Computed values

Q: What does r2SCAN give for Zr2NiAu (Amm2)?
A: The bulk modulus is 146 GPa.

Task: estimate the r2SCAN result for Sr7NbSi2N9 (P21/m).
Answer: bulk modulus 92 GPa

Task: estimate the r2SCAN result for Ta5NbMo6 (Immm).
Answer: bulk modulus 239 GPa

Q: What does PBEsol give for ThAu2In (Fm-3m)?
A: The bulk modulus is 118 GPa.

Q: What does r2SCAN+rVV10 give for TaRhTe4 (Pmn21)?
A: The bulk modulus is 38 GPa.

Task: estimate the r2SCAN+rVV10 result for BaYAgTe2S (Cmcm).
Answer: bulk modulus 48 GPa

Q: What does r2SCAN give for marrite (AgPbAsS3)?
A: The bulk modulus is 33 GPa.

Q: What does r2SCAN give for Sr5Ti2N6 (C2/c)?
A: The bulk modulus is 72 GPa.

In the lab, GeTe (R3m) shows a bulk modulus of 49.9 GPa.
Q: What does r2SCAN+rVV10 give for cubic GeTe (Fm-3m)?
A: The bulk modulus is 54 GPa.

Task: estimate the r2SCAN result for PtSi (I4/mcm).
Answer: bulk modulus 137 GPa

Q: What does PBEsol give for LiScSTe (P3m1)?
A: The bulk modulus is 46 GPa.

Q: What does r2SCAN+rVV10 give for Sr2SnBi2 (Immm)?
A: The bulk modulus is 40 GPa.

Task: estimate the B3LYP result for SrIn2As2 (P63/mmc).
Answer: bulk modulus 44 GPa

Task: estimate the r2SCAN+rVV10 result for FeIn2Te3Se (P1).
Answer: bulk modulus 30 GPa

Q: What does r2SCAN+U+rVV10 give for MoOBr3 (P21/c)?
A: The bulk modulus is 18 GPa.

Task: estimate the r2SCAN result for Sc2TaPt9 (P4/mmm).
Answer: bulk modulus 237 GPa